Computed values

r²SCAN+rVV10 run on LiMn₃S₆ [P-3m1, no. 164], (0001) facet finished: surface energy per unit area = 0.19 J/m2
PBEsol run on RbAuBr₄ [P2₁/c, no. 14], (001) facet, d_slab = 13.1 Å finished: surface energy per unit area = 0.08 J/m2
r²SCAN run on HoRu₂B₂ [Fddd, no. 70], (110) facet finished: surface energy per unit area = 2.13 J/m2
r²SCAN run on Sr₂PtIn₂As₃ [P-6m2, no. 187], (10-11) facet finished: surface energy per unit area = 0.78 J/m2
r²SCAN run on ZrMoGe [Pnma, no. 62], (101) facet, ZrGe termination above Zr finished: surface energy per unit area = 2.13 J/m2
PET-OMat-S (machine-learned potential) run on Fe₂GeSi [P4/mmm, no. 123], (110) facet, d_slab = 5.9 Å finished: surface energy per unit area = 1.19 J/m2
r²SCAN+rVV10 run on Zr₂Co₃Al [P6₃/mmc, no. 194], (10-10) facet, d_slab = 8.7 Å finished: surface energy per unit area = 2.73 J/m2
r²SCAN run on BaSr₃Te₂Se₂ [R-3m, no. 166], (01-12) facet finished: surface energy per unit area = 0.33 J/m2
mBEEF run on Nb2VAu2 [I4/mmm], (001) surface, 15.2 Å film finished: surface energy per unit area = 1.42 J/m2
r²SCAN run on Cr₃GaN [P-4m2, no. 115], (110) facet, half a layer of Cr termination above CrGaN finished: surface energy per unit area = 1.88 J/m2
r²SCAN run on calcium ferrite-type MgAl₂O₄, (100) facet, O termination above Al finished: surface energy per unit area = 1.50 J/m2 [observed: MgAl2O4 (spinel, Fd-3m): mean surface energy = 1.8 J/m² (surface enthalpy, average over faces, derived indirectly, oxide melt solution calorimetry)]
r²SCAN run on Tb₂Si₂O₇ [P-1, no. 2], (001) facet, O termination above O, O and Si finished: surface energy per unit area = 1.10 J/m2
r²SCAN+rVV10 run on In₃GaSb₄ [I-42m, no. 121], (101) facet, half a layer of In termination above Sb finished: surface energy per unit area = 0.78 J/m2
r²SCAN run on SrZrO₃ [Cmcm, no. 63], (110) facet finished: surface energy per unit area = 1.32 J/m2
r²SCAN run on BaIn₂ [Imma, no. 74], (121) facet finished: surface energy per unit area = 0.61 J/m2
r²SCAN run on Zn₂Al₃CrO₈ [R-3m, no. 166], (11-23) facet finished: surface energy per unit area = 1.94 J/m2
r²SCAN run on BaCu₂Sb₂ [I4/mmm, no. 139], (001) facet, half a layer of Ba termination above Sb finished: surface energy per unit area = 0.67 J/m2
r²SCAN+SOC run on LiBaInCl6 [P312], (11-20) surface, 13.1 Å film (remark: doubtful: it includes the strain energy of another functional's geometry) finished: surface energy per unit area = 0.22 J/m2
LDA run on MgHfNiZn [F-43m, no. 216], (110) facet, d_slab = 6.7 Å (remark: doubtful: it includes the strain energy of another functional's geometry) finished: surface energy per unit area = 1.74 J/m2
r²SCAN run on SrAg₉Zn₂ [I4₁/amd, no. 141], (100) facet finished: surface energy per unit area = 0.93 J/m2
SevenNet-0 (machine-learned potential) run on MgFeIr2 [Fm-3m], (110) surface, 8.5 Å film finished: surface energy per unit area = 1.46 J/m2
r²SCAN run on La₂AgSi₂ [C2/m, no. 12], (20-1) facet, Si termination above La finished: surface energy per unit area = 0.70 J/m2
r²SCAN run on 2H-AgAlO₂, (10-10) facet, AgO₂ termination above 2 Al finished: surface energy per unit area = 1.04 J/m2
r²SCAN run on Hf₅TiC₆ [P4/mmm, no. 123], (111) facet finished: surface energy per unit area = 2.18 J/m2